First-principles data

Crystal  Space group  Case  Functional  Binding energy (BE) of one additional Ne atom [eV]  Volume change on inserting one Ne atom [Å3]  Change in total magnetization of the cell upon insertion of one Ne atom [μ_B]
orthorhombic Sc$_4$Bi$_3$Te  Cmmm, no. 65  Ne interstitial  r²SCAN  -2.88  21.7  0.00